Computed values

PET-MAD-S 1.6 (machine-learned potential) predicts that CdMg3F8 [#71] has a mixing energy relative to MgF2 and CdF2 in the P42/mnm structure of 22.38 meV per atom.